We ran r2SCAN on In9 O8 in Fm-3m and found that its unit cell volume (68 atoms) is 1185 Å³ and its volume per atom is 17.43 Å³.

When Cu2GeS3 in Imm2 is calculated with PBEsol, the unit cell volume (Z = 2) is 217.4 Å³.

We ran PBE+D3 on Hg1 Sr3 in Fm-3m and found that its unit cell volume (Z = 4) is 623.6 Å³.

When Mo2 O7 W1 in P2_1 is calculated with r2SCAN+rVV10, the unit cell volume is 454.4 Å³ and the number of formula units Z is 4.

We ran optB86b-vdW on zinc blende GaN in F-43m and found that its unit cell volume (Z = 4) is 92.40 Å³ and its volume per atom is 11.55 Å³.

When Cr3Si-type Nb3Pt is calculated with LDA, the unit cell volume (Z = 2) is 132.8 Å³.

We ran HSE06 on Mg1 Te2 Zn1 in Pnma and found that its unit cell volume is 584.4 Å³ and its number of formula units Z is 4.

When Al3 Ca2 Mn5 in I4/mmm is calculated with r2SCAN, the unit cell volume is 398.4 Å³ and the number of atoms in the cell is 20.

We ran r2SCAN on Al2 As1 Bi1 in R3m and found that its unit cell volume (hexagonal axes, 12 atoms) is 327.5 Å³ and its volume per atom is 27.29 Å³.

When Ag4SeS in R-3m is calculated with PBEsol, the unit cell volume (hexagonal axes) is 684.4 Å³ and the number of atoms in the cell is 36.

We ran r2SCAN+rVV10 on Po1 S1 Se1 in R3m and found that its unit cell volume (hexagonal axes) is 253.5 Å³ and its number of formula units Z is 3.

We ran vdW-DF3-opt1 on Ag5 Si2 Y2 in P4/mmm and found that its unit cell volume (Z = 1) is 170.9 Å³.